{"formula": "intermetallic La₃Au₄Al₄", "sg": "Immm, #71", "xc": "DFT (r2SCAN)", "absorptive part of the interband relative permittivity at 3 eV": 7.4, "absorptive part of the interband relative permittivity at 5 eV": 8.7}
{"formula": "CaNi2H2", "sg": "I4/mmm", "xc": "DFT (r2SCAN)", "cell volume per atom [Å^3/atom]": 11}